With r²SCAN+D3(BJ)-ATM, we obtain for a neutral vacant Al site (VAl) (site 3 of 3) in Al3B5N5P3 (Cm, no. 8) (32 atoms per supercell) (remark: doubtful: the moment doesn't fit the electron count, so bands are partly filled on this k-mesh) a total magnetization of the cell of 1.174 μ_B and a largest single-site spin moment (m_max) of 0.163 μ_B.
Calculations on rhombohedral BiI3 with HSE06 with spin–orbit coupling yield a Seebeck coefficient α at 900 K without doping of -538 μV/K.
Calculations on the (21-30) B2LaMgNi8 surface (P6/mmm, no. 191) (spin-unpolarized) with DFT-r2SCAN yield a specific surface energy of 2.14 J m⁻².
Calculations on Hf2Zr2CN3 (Pmmm) with DFT-PBEsol yield a bulk modulus K of 271 GPa.
Calculations on LaZn2GeC (Cmcm) with DFT-PBEsol yield a DOS near E_F (about ±0.4 eV) of 0.389 states/eV per atom.
Calculations on Si on the Ge site (SiGe) in As4Cd2GeSi (I-4, no. 82) (at the allowed chemical potentials that minimize its formation energy) with r²SCAN+rVV10 with HSE06 band edges yield a formation energy at the VBM for charge state 0 of 0.03 eV.
Calculations on AgCeGe (P63mc, no. 186) (at 600 kelvin) with DFT-r2SCAN yield a lattice contribution to the thermal conductivity of 1.4 W/(m·K), a phonon thermal conductivity of the isotopically pure crystal of 1.4 W/(m·K), a polycrystalline lattice thermal conductivity (100 nm grain size) of 1.1 W/(m·K), a lattice heat diffusivity of 0.79 mm²/s, a constant-volume volumetric heat capacity ρc_v of 1.78 MJ/(m³ K) and an anharmonic linewidth/frequency (heat-capacity-weighted, %) of 3.9.
Calculations on MgCu6Al6 (Immm) with DFT-r2SCAN yield a 3d orbital population per Cu atom (occupied states) of 9.7, a normalized first moment of the occupied Cu 3d projected density of states about E_F of -3.98 eV, a 3p orbital population per Al atom (occupied states) of 2.6 and a normalized first moment of the occupied Al 3p projected density of states about E_F of -4.04 eV.